Crystal, Space group, Theory, Calculated largest gap near EF [eV], Calculated E_gap (HOMO-LUMO) [eV]
Ag3VTe4, P-43m, hybrid DFT (HSE06), 1.297, 1.297